Simulation summary

Q: What does r2SCAN+rVV10 give for the zinc nickel oxide Zn<sub>2</sub>Ni<sub>3</sub>O<sub>6</sub> [C2/m]?
A: The total magnetization per formula unit is 4.00 Bohr magnetons.

Q: What does DFT (PBE) give for the sodium vanadium fluoride Na<sub>2</sub>VF<sub>6</sub> [C2/m]?
A: The magnetic moment is 1.00 μB per formula unit.

Task: estimate the DFT (r2SCAN) result for the bismuth cadmium oxide BiCdO<sub>3</sub> [R3].
Answer: net magnetic moment 0.00 μB per formula unit

Task: estimate the DFT (PBE) result for intermetallic LaRh [P6<sub>3</sub>/mmc].
Answer: total magnetic moment 0.00 μB/formula unit

Task: estimate the DFT (r2SCAN) result for intermetallic RhPt [R-3m].
Answer: magnetic moment 0.00 μB/formula unit

Q: What does r2SCAN+U give for AgMn(PO<sub>4</sub>)<sub>2</sub> [C2/m]?
A: The net moment per formula unit is 0.00 μB.

Q: What does DFT (PBE) give for intermetallic Co<sub>5</sub>Al<sub>2</sub>Cu [P3m1] (remark: another spin order may be lower)?
A: The total magnetic moment is 6.55 μB per formula unit.

Q: What does DFT (r2SCAN) give for the zirconium nitride Zr<sub>4</sub>N<sub>5</sub> [Cmcm]?
A: The net moment per formula unit is 0.00 μB.

Task: estimate the DFT (PBEsol) result for intermetallic Co<sub>4</sub>Pd<sub>3</sub>Pt [I4/mmm] (remark: another spin order may be lower).
Answer: total magnetic moment 8.94 μB per formula unit

Q: What does WC give for intermetallic PtPdNi<sub>2</sub> [R3m] (remark: another spin order may be lower)?
A: The total magnetization per formula unit is 1.92 Bohr magnetons.

Task: estimate the DFT (r2SCAN) result for intermetallic Ti<sub>2</sub>MoAu [Fm-3m].
Answer: total magnetic moment 0.00 μB per formula unit

Task: estimate the DFT (r2SCAN) result for the lithium zinc titanium oxide LiZn<sub>5</sub>Ti<sub>12</sub>O<sub>30</sub> [Cm] (remark: the magnetic order is undecided).
Answer: total magnetization per formula unit 1.00 Bohr magnetons

Q: What does DFT (PBEsol) give for intermetallic Mn<sub>2</sub>Pt<sub>3</sub>Cu [P4/mmm]?
A: The total magnetic moment per formula unit is 0.00 μB.

Q: What does r2SCAN+U+rVV10 give for the cesium thallium manganese chloride Cs<sub>2</sub>Tl<sub>2</sub>MnCl<sub>6</sub> [C2/m]?
A: The magnetic moment per formula unit is 5.00 μB.

Q: What does DFT (r2SCAN) give for intermetallic HfMn<sub>2</sub>Ga<sub>5</sub> [I4/mmm]?
A: The total spin moment per formula unit is 6.10 μB.

Task: estimate the WC result for intermetallic CoPtCu [P3m1] (remark: another spin order may be lower).
Answer: magnetic moment per formula unit 1.89 μB

Task: estimate the r2SCAN+rVV10 result for the lead lanthanum iodide PbLa<sub>2</sub>I<sub>2</sub> [P-3m1].
Answer: total magnetization per formula unit 0.00 Bohr magnetons

Task: estimate the DFT (r2SCAN) result for La2MgCo [P4/mmm].
Answer: net moment 1.02 μB/formula unit

Task: estimate the DFT (r2SCAN) result for MnSn4 [Fmmm].
Answer: net moment per formula unit 0.00 μB

Q: What does r2SCAN+rVV10 give for Li<sub>2</sub>WO<sub>4</sub>·H<sub>2</sub>O [P2<sub>1</sub>]?
A: The total magnetic moment is 0.00 μB/formula unit.

Q: What does r2SCANh give for wolframite-type InVO<sub>4</sub>?
A: The total spin moment is 0.00 μB/formula unit.

Q: What does vdW-DF-C09 give for CoCuAl5 [R3m] (remark: another spin order may be lower)?
A: The total spin moment is 0.52 μB per formula unit.

Q: What does r2SCAN+rVV10 give for orthorhombic RhF<sub>6</sub>?
A: The total magnetic moment is 0.00 μB per formula unit.

Q: What does DFT (r2SCAN) give for the rubidium palladium fluoride Rb<sub>3</sub>Pd<sub>2</sub>F<sub>7</sub> [I4/mmm]?
A: The net moment per formula unit is 0.00 μB.

Task: estimate the vdW-DF-cx result for the thallium tantalum selenide Tl<sub>3</sub>TaSe<sub>4</sub> [I-43m].
Answer: net magnetic moment 0.00 μB/formula unit

Q: What does DFT (r2SCAN) give for Ta2MoFe6 [I41/amd]?
A: The total magnetic moment per formula unit is 14.25 μB.

Task: estimate the HSE06+D3 result for IrSeI [F-43m].
Answer: net magnetic moment 0.00 μB/formula unit

Q: What does AM05 give for the gadolinium silver germanide GdAgGe [P-62m]?
A: The magnetic moment is 7.0 μB/formula unit.

Task: estimate the DFT (r2SCAN) result for MgBeSiB<sub>5</sub> [Cmce].
Answer: magnetic moment 0.00 μB/formula unit

Q: What does optB88-vdW give for SrMn<sub>2</sub>NAs [Cmcm]?
A: The total magnetic moment is 0.00 μB per formula unit.

Q: What does r2SCAN+rVV10 give for NaBe4P3 [P-3m1]?
A: The total spin moment is 0.00 μB/formula unit.

Q: What does vdW-DF-C09 give for the molybdenum vanadium rhenium sulfide Mo2VReS8 [P-6m2, #187] (remark: another spin order may be lower)?
A: The magnetic moment per formula unit is 0.78 μB.